| formula | space group | case | functional | remark | result |
|---|---|---|---|---|---|
| BaAgGa3 | I4mm | - | optB88-vdW | - | minimum optical phonon frequency ω_min at the Γ point (imaginary modes negative) 65.28 cm^-1 |
| Sn2TiS2Se4 | P-3m1 | - | MACE-MPA-0+D3(BJ) (machine-learned potential) | - | minimum optical phonon frequency ω_min at the Γ point (imaginary modes negative) 18.38 cm^-1 |
| TiPH | F-43m | - | DFT-PBEsol | - | minimum optical phonon frequency ω_min at the Γ point (imaginary modes negative) -446.2 cm^-1 |
| AuSi | Immm | - | AM05 | - | minimum optical phonon frequency ω_min at the Γ point (imaginary modes negative) 29.46 cm^-1 |
| BaSr2MgSi2O8 | P-3m1 | in the BaCa2MgSi2O8 lattice | CAM-B3LYP | - | minimum optical phonon frequency ω_min at the Γ point (imaginary modes negative) 80.05 cm^-1 |
| TiGeO4 | I-4m2 | (110) biaxial strain, ε = -3.6% | DFT-r2SCAN | - | minimum optical phonon frequency ω_min at the Γ point (imaginary modes negative) 180.4 cm^-1; average high-frequency dielectric constant 4.841; directionally averaged long-wavelength refractive index 2.200 |
| BeHg3S4 | I-42m | - | rVV10 | - | minimum optical phonon frequency ω_min at the Γ point (imaginary modes negative) 25.09 cm^-1 |
| AlTe (aluminum monotelluride) | Fm-3m | +1.5% uniaxial strain parallel to [001] | PET-OMAD-S (machine-learned potential) | - | minimum optical phonon frequency ω_min at the Γ point (imaginary modes negative) 126.1 cm^-1 |
| IO2F (iodyl fluoride) | Cc | - | HSE06+D3(BJ) | doubtful: it relaxed to a cell whose proportions differ from the given one's by over 8% | minimum optical phonon frequency ω_min at the Γ point (imaginary modes negative) 86.10 cm^-1 |
| BeHg2Zn2Se5 | I-4m2 | -1.2% uniaxial strain parallel to [100] | DFT-PBEsol | - | minimum optical phonon frequency ω_min at the Γ point (imaginary modes negative) 23.63 cm^-1 |
| ordered SiSbTe0.5Se2.5 | P1 | P = 3 GPa | r²SCAN+D3(BJ) | - | minimum optical phonon frequency ω_min at the Γ point (imaginary modes negative) 43.53 cm^-1 |
| LaHfSbO6 | P312 | - | DFT-PBEsol | - | minimum optical phonon frequency ω_min at the Γ point (imaginary modes negative) 92.16 cm^-1; average high-frequency dielectric constant 4.186; mean phonon thermal conductivity κph at a temperature of 300 K 5.466 W/(m K); in-plane (⊥ c) lattice thermal conductivity at 300 K 5.998 W/(m K); κph ∥ c at 300 K 4.402 W/(m K); isotopically pure lattice thermal conductivity κ_pure at 300 K, averaged over x, y and z 5.477 W/(m K) |